CsRbCaCl4 (I4mm); PBEsol; lowest optical phonon at the zone centre (negative if imaginary): 10.56 cm⁻¹; mean electronic relative permittivity: 2.597; long-wavelength refractive index (mean over directions): 1.611; birefringence (extraordinary less ordinary index): 0.003
La-Y-Co compound LaYCo10 (Pmmm, #47); r²SCAN; plasma frequency: 3.44 eV; rms Fermi velocity: 3.16 ×10⁵ m/s; resistivity times mean free path: 17.4 ×10⁻¹⁶ Ω m²; lowest plasma frequency: 2.83 eV; highest plasma frequency: 4.04 eV; resistivity times mean free path along best axis: 12.8 ×10⁻¹⁶ Ω m²
Au2SnSb (R-3m); PBEsol; density of states within about 0.2 eV of the Fermi level: 0.463 states/eV per atom; mean Fermi velocity: 10.17 10⁵ m/s
Hf-Al-Mn compound HfAl2Mn3 (P4/mmm, #123); PBEsol (remark: doubtful: it relaxed to a cell whose proportions differ from the given one's by over 8%); volume: 13.5 Å³/atom
eta-carbide-type Co3NW3; r²SCAN; shear modulus: 123 GPa; Young's modulus: 323 GPa; Poisson ratio: 0.32; density: 14.8 g/cm³; hydrostatic bulk modulus: 298 GPa; universal anisotropy index: 0.11
tetragonal FLaO, F vacancy; r2SCAN with HSE06 band edges (remark: further charges may be stable); unpaired electrons (charge +1): 0.00; unpaired electrons (charge 0): 1; unpaired electrons (charge -1): 0.00
Y-Pd-Pt-In compound YPdPtIn (P-3m1, #164); r²SCAN; electrons per atom (filled shells, In 5s): 1.2; band centre from the Fermi level (filled shells, In 5s): -6.11 eV; electrons per atom (filled shells, In 5p): 2.1; band centre from the Fermi level (filled shells, In 5p): -3.11 eV
As2O12SZr2 (Cc, #9); r²SCAN; electrons per atom (filled shells, Zr 4d): 1.7; band centre from the valence band top (filled shells, Zr 4d): -3.42 eV; electrons per atom (filled shells, As 4s): 0.5; band centre from the valence band top (filled shells, As 4s): -8.18 eV; electrons per atom (filled shells, As 4p): 1.1; band centre from the valence band top (filled shells, As 4p): -4.48 eV
Y3Ru4Si12 (Cmce); r²SCAN; shear modulus: 104 GPa; Young's modulus: 255 GPa; Poisson ratio: 0.23; density: 5.52 g/cm³; hydrostatic bulk modulus: 156 GPa; universal anisotropy index: 0.05
C8H14I2N2 (Cmce, #64); r2SCAN+rVV10; energy above hull: 136 meV/atom; cohesive energy: 4.28 eV/atom; density: 2.22 g/cm³; formation energy with spin-orbit coupling: -0.167 eV/atom
NaSmTe2 (sodium samarium telluride) (R-3m, #166); r2SCAN with spin–orbit coupling (remark: The undoped crystal's own electrons and holes change the coefficient by 10 μV/K or more up to 10¹⁸ per cm³ at 900 K, and the second set's often at heavier doping and lower temperature too. Those values hang on the gap, and on giving electrons and holes the same relaxation time. r2SCAN usually makes a gap too narrow. In the DFT code and without spin-orbit coupling, HSE06 gives these bands a gap of 1.72 eV); undoped conductivity over relaxation time (a, 600 K): 0.00017 ×10¹⁸ per Ω m s; undoped conductivity over relaxation time (a, 900 K): 0.012 ×10¹⁸ per Ω m s; undoped conductivity over relaxation time (c, 600 K): 8.8e-05 ×10¹⁸ per Ω m s; undoped conductivity over relaxation time (c, 900 K): 0.0063 ×10¹⁸ per Ω m s
At3CaNa (P6_3/mmc, #194), at p = 3 GPa; r²SCAN; volume: 40.6 Å³/atom
Rb2PdH6 (rubidium palladium hydride) (Fm-3m, #225), -1% equibiaxial strain in (001); PBEsol+DMFT; largest lasting moment of a d shell in the paramagnet: 0.018 μB; largest instantaneous moment of a d shell: 0.835 μB
Mn-Pt-Al compound Mn2Pt5Al (Pbam, #55); r²SCAN; quadrupole coupling size (Al): 5.99 MHz; highest NQR line (Al): 1.80 MHz
La2NiPt3Si4 (P-4m2); r²SCAN; phonon energy below which half of the resistivity at 77 K lies: 7.9 meV
B3O9RbZn4 (101) (P2/c, #13), terminated by 2 O over Zn and B, from the bulk band edges; r²SCAN; surface ionization energy: 6.70 eV